With r2SCAN+U, we obtain for Rb6ZnCoO5 [Cm] an enthalpy of formation of -1.36 eV per atom.
With r²SCAN, we obtain for NiCoSr [Imma, orthorhombic] an enthalpy of formation of 0.27 eV per atom.
Calculations on PtRuP [F4̄3m, cubic] with r2SCAN+SOC yield an enthalpy of formation of -0.52 eV per atom.
Calculations on Mo4ZnGeC2 [P-6m2] with r²SCAN yield an enthalpy of formation of -0.07 eV per atom.
With r²SCAN, we obtain for half-Heusler PdYSb [F4̄3m, cubic] an enthalpy of formation of -1.24 eV per atom.
Calculations on Mo2Sn3Sb [Fmm2] with HSE06 yield an enthalpy of formation of -0.01 eV per atom.
Calculations on RbY2InSe4 [P-6m2] with r2SCAN+rVV10 yield an enthalpy of formation of -1.77 eV per atom.
Calculations on Pb₃Cd₂O₈ [C2/m, monoclinic] with TPSS (remark: doubtful: it includes the strain energy of another functional's geometry) yield an enthalpy of formation of -0.91 eV per atom.
Calculations on Ba₂LaC₃O₉F [P2₁/m, monoclinic] with r²SCAN yield an enthalpy of formation of -2.64 eV per atom.
With vdW-DF-cx, we obtain for Ga₁₇ScCa₁₈Se₁₈S₂₇ [P3m1, trigonal] an enthalpy of formation of -1.36 eV per atom.
With r²SCAN, we obtain for Ta₂ZnSr₃O₉ [P3̄m1, trigonal] an enthalpy of formation of -3.13 eV per atom.
With r²SCAN, we obtain for Ti4Zn2In5 [P2/m] an enthalpy of formation of -0.22 eV per atom.